PrAlH6 [R-3m] was studied in r²SCAN (remark: has imaginary modes), where its high-frequency dielectric constant equals 5.90, its index of refraction (n) equals 2.43, its birefringence δ equals 0.024, its sub-bandgap reflectance equals 0.174, its α<sub>e</sub> equals 11.2 Å³ per formula unit and its maximum polar LO phonon wavenumber equals 1582 cm-1.